| formula | symmetry | functional | heat capacity at constant pressure at 300 K by r2SCAN [J/(mol K)] |
|---|---|---|---|
| CaCo2Si2 | I4/mmm | r2SCAN, quasi-harmonic to first order, at constant pressure, with the electrons' part, if any | 110.5 |
| CoNiSi4 | R-3m | r2SCAN, quasi-harmonic to first order, at constant pressure, with the electrons' part, if any | 127.8 |
| CaNi2Al | Pmma | r2SCAN, quasi-harmonic to first order, at constant pressure, with the electrons' part, if any | 95.6 |
| Ti2SiN | P63/mmc | r2SCAN, quasi-harmonic to first order, at constant pressure, with the electrons' part, if any | 81.2 |
| ScNbGaC | P-6m2 | r2SCAN, quasi-harmonic to first order, at constant pressure, with the electrons' part, if any | 84.8 |
| Hf3TiAl3 | P6mm | r2SCAN, quasi-harmonic to first order, at constant pressure, with the electrons' part, if any | 163.1 |
| Na3Si3N5 | P-1 | r2SCAN, quasi-harmonic to first order, at constant pressure, with the electrons' part, if any | 185 |
| CrMnSi2 | P21 | r2SCAN, quasi-harmonic to first order, at constant pressure, with the electrons' part, if any | 86.4 |